DFT results

Within r2SCAN, tetragonal TiIr<sub>3</sub>Al<sub>2</sub> (space group P4/mmm) is found to have a volume of the conventional unit cell of 83.52 Å³ and a number of formula units Z of 1.
Within r2SCAN+rVV10, trigonal PtTeSe (space group P3m1) is found to have a volume of the conventional unit cell (Z = 1) of 67.92 Å³.
Within r2SCAN+rVV10, monoclinic Hg<sub>2</sub>O (space group C2/c) is found to have a volume of the conventional unit cell (Z = 4) of 224.3 Å³.
Within RPBE, Pb5S2I6 (space group C2/m) (remark: it relaxed far from the starting structure) is found to have a volume of the conventional unit cell (26 atoms) of 1237 Å³.
hexagonal Sr<sub>2</sub>Co<sub>6</sub>Al<sub>3</sub>Ga (space group P-6m2) was studied in PBEsol, where its volume of the conventional unit cell equals 182.6 Å³ and its number of formula units Z equals 1.
NiCu (space group Pnma) was studied in r2SCAN (remark: doubtful), where its volume of the conventional unit cell (16 atoms) equals 174.9 Å³.
Within r2SCAN, orthorhombic TiTa<sub>5</sub>W<sub>6</sub> (space group Immm) is found to have a volume of the conventional unit cell of 399.8 Å³ and a number of atoms in the cell of 24.
Within SevenNet-l3i5 (machine-learned potential), hexagonal FeNiP (space group P-62m) is found to have a volume of the conventional unit cell of 98.35 Å³ and a number of formula units Z of 3.
tetragonal Ga<sub>2</sub>NP (space group P-4m2) was studied in PBEsol, where its volume of the conventional unit cell equals 61.48 Å³ and its number of formula units Z equals 1.
Within SevenNet-0 (machine-learned potential), cubic Be<sub>4</sub>Se<sub>3</sub>O (space group P-43m) is found to have a volume of the conventional unit cell of 114.2 Å³ and a number of formula units Z of 1.
Within r2SCAN+rVV10, monoclinic TiRuS<sub>3</sub> (space group C2/m) is found to have a volume of the conventional unit cell (20 atoms) of 342.4 Å³.
Within r2SCAN+U, orthorhombic FeSbOF<sub>6</sub> (space group Ima2) is found to have a volume of the conventional unit cell of 567.7 Å³ and a number of formula units Z of 4.
Within r2SCAN, orthorhombic Sr<sub>3</sub>Nb<sub>2</sub>O<sub>7</sub> (space group Cmcm) is found to have a volume of the conventional unit cell (Z = 4) of 671.0 Å³.
monoclinic Mg<sub>3</sub>Fe<sub>3</sub>O<sub>8</sub> (space group C2/m) was studied in r2SCAN+U, where its volume of the conventional unit cell (28 atoms) equals 291.5 Å³ and its volume per atom equals 10.41 Å³.
cubic Y<sub>2</sub>S<sub>3</sub> (space group Ia-3) was studied in r2SCAN, where its volume of the conventional unit cell equals 2050 Å³ and its number of formula units Z equals 16.
Within PBEsol, L12 Ni3Co (space group Pm-3m) is found to have a volume of the conventional unit cell of 41.59 Å³, a number of atoms in the cell of 4 and a volume per atom of 10.40 Å³.
Y2FeC (space group C2/m) was studied in r2SCAN, where its volume of the conventional unit cell equals 327.8 Å³ and its number of formula units Z equals 4.
monoclinic Ba<sub>2</sub>CaSnSe<sub>3</sub>S (space group Pm) was studied in PET-MAD-S 1.6 (machine-learned potential), where its volume of the conventional unit cell (8 atoms) equals 245.6 Å³.
rhombohedral TlAlPAs (space group R3m) was studied in PET-OMat-S (machine-learned potential), where its volume of the conventional unit cell (hexagonal axes) equals 309.3 Å³, its number of atoms in the cell equals 12 and its volume per atom equals 25.77 Å³.
Within PET-OMat-S (machine-learned potential), CoCu4 (space group C2/m) is found to have a volume of the conventional unit cell of 116.0 Å³ and a number of atoms in the cell of 10.
orthorhombic Cs<sub>2</sub>MoO<sub>4</sub> (space group Cmcm) was studied in PBE, where its volume of the conventional unit cell (28 atoms) equals 725.2 Å³.
Within r2SCAN+U, rhombohedral MnTi(BO<sub>3</sub>)<sub>2</sub> (space group R-3) is found to have a volume of the conventional unit cell (hexagonal axes, Z = 3) of 287.4 Å³.
orthorhombic KCeAgTe<sub>4</sub> (space group Pmmn) was studied in r2SCAN+rVV10, where its volume of the conventional unit cell equals 428.1 Å³ and its number of atoms in the cell equals 14.
tetragonal MoCuAl<sub>2</sub> (space group P4/mmm) was studied in EAM (force field) (remark: doubtful: it relaxed to a cell whose proportions differ from the given one's by over 8%), where its volume of the conventional unit cell equals 62.89 Å³ and its number of formula units Z equals 1.